Calculated properties

VDy2LiO6 (space group Pm); r2SCAN, static, by perturbation theory; powder-averaged static d: 5.68 pm/V; largest static d for like polarisations: 7.64 pm/V